Compound; Symmetry; Case; Theory; Remark; Result
monoclinic LaTaO₄; P2₁/c; Ta interstitial (Taᵢ); r²SCAN with HSE06 band edges; further charges may be stable; "transition level ε(+5/+3) measured from the VBM 3.90 eV; transition level ε(+5/+3) measured down from the CBM 1.13 eV; transition level ε(+3/+2) measured from the VBM 4.18 eV; transition level ε(+3/+2) measured down from the CBM 0.85 eV; transition level ε(+2/+1) measured from the VBM 4.21 eV; transition level ε(+2/+1) measured down from the CBM 0.81 eV"
orthorhombic BaGeO₃; -; As substituting for Ge (AsGe); r²SCAN with HSE06 band edges; -; "transition level ε(+1/-1) measured from the VBM 3.77 eV; transition level ε(+1/-1) measured down from the CBM 1.72 eV"